## Zr$_{2}$SnO$_{6}$ (C2/m)
PBE0 results
unit cell volume: 206.1 Å³
number of atoms in the cell: 18